First-principles data

## Pb8SeTe7 [C2/m]
LDA results
unit-cell volume: 1005 Å³
number of formula units Z: 2

## Au2InZr3 [P4/mmm]
PBEsol results
unit cell volume: 118.2 Å³
number of atoms in the cell: 6
volume per atom: 19.70 Å³

## SrGa2 [P6/mmm]
SevenNet-0 (machine-learned potential) results
volume of the unit cell: 79.04 Å³
number of formula units Z: 1
volume per atom: 26.35 Å³

## CuPtO3 [C2/m]
r2SCAN+U results
cell volume V: 215.0 Å³
number of atoms in the cell: 20

## Ba2Sb [I4/mmm]
r²SCAN results
cell volume V (12 atoms): 524.9 Å³

## Al2CuZr [P4/mmm]
revTPSS results
conventional cell volume: 64.03 Å³
number of atoms in the cell: 4
volume per atom: 16.01 Å³

## S5Se2Sn7 [C2/m]
PBEsol results
unit cell volume (Z = 2): 683.4 Å³

## InIr4Sc5 [P4/mmm]
PET-OMat-S (machine-learned potential) results
volume of the conventional unit cell (Z = 1): 182.7 Å³

## chalcopyrite CdGeAs2 [I-42d]
PBE+D3 results
unit cell volume: 403.4 Å³
number of atoms in the cell: 16
volume per atom: 25.21 Å³

## Rb2S5Tl8 [C2]
r2SCAN+rVV10 results
volume of the unit cell (Z = 2): 900.0 Å³
volume per atom: 30.00 Å³

## CdO [P63mc]
N12-SX results
volume of the conventional unit cell (Z = 4): 132.9 Å³
volume per atom: 16.61 Å³

## CrTe4V [P2/m]
r²SCAN results
cell volume V (Z = 1): 156.1 Å³

## CrFeH [Pmma]
GAM results
cell volume: 46.63 Å³
number of atoms in the cell: 6

## SrO2 (strontium peroxide) [Cmcm]
r²SCAN results
cell volume: 208.5 Å³
number of formula units Z: 4

## Y4N3S [R-3m]
r2SCAN+rVV10 results
unit cell volume (hexagonal axes): 385.0 Å³
number of atoms in the cell: 24

## Nb4ZnPbC2 [P-6m2]
PBE results
unit-cell volume: 125.0 Å³
number of atoms in the cell: 8
volume per atom: 15.63 Å³

## O6SnTiZn2 [R3]
LDA results
cell volume (hexagonal axes): 314.2 Å³
number of formula units Z: 3

## CsHg2RbS4Tl2 [P2]
r²SCAN results
volume of the unit cell: 351.5 Å³
number of formula units Z: 1

## MgPbYZn2 [I-4m2]
MACE-MPA-0 (machine-learned potential) results
conventional cell volume (Z = 2): 221.6 Å³
volume per atom: 22.16 Å³

## Cl9Cs3Mo2 [P6_3/mmc]
r2SCAN+U+rVV10 results
unit cell volume: 817.0 Å³
number of formula units Z: 2
volume per atom: 29.18 Å³

## LaO6Pb2Ta [Amm2]
PBE results
unit cell volume (Z = 2): 371.5 Å³

## HoInRh [P-62m]
r²SCAN results
unit cell volume (9 atoms): 186.8 Å³

## Cl5CsNiRb [Imm2]
PET-OMat-S (machine-learned potential) results
unit cell volume (16 atoms): 526.7 Å³

## O5SnW [I4mm]
MACE-MPA-0 (machine-learned potential) results
unit-cell volume: 271.3 Å³
number of atoms in the cell: 14

## F3LiSn [R3m]
PBEsol results
remark: doubtful: two programs disagree under PBEsol
unit cell volume (hexagonal axes): 194.8 Å³
number of atoms in the cell: 15

## SrZrO3 (strontium zirconate) [Imma]
PET-MAD-S 1.6+D3(BJ) (machine-learned potential) results
unit cell volume: 275.4 Å³
number of formula units Z: 4

## CoFeLa4O8 [Cmmm]
PBE+U results
unit cell volume: 390.0 Å³
number of formula units Z: 2
volume per atom: 13.93 Å³

## CaRh3SrZn [R3m]
PBEsol results
unit cell volume (hexagonal axes, 18 atoms): 322.7 Å³

## BaNa2Se4Si [I-42m]
mBEEF results
unit cell volume (16 atoms): 455.7 Å³

## Li3Tl [Fm-3m]
TM results
cell volume V: 280.6 Å³
number of formula units Z: 4

## AlGaLiMg4NaTe8 [P-42m]
r2SCAN+rVV10 results
unit cell volume: 522.2 Å³
number of formula units Z: 1
volume per atom: 32.64 Å³

## Cs2Li2Se4Zr [C222]
optB88-vdW results
unit cell volume (Z = 2): 574.0 Å³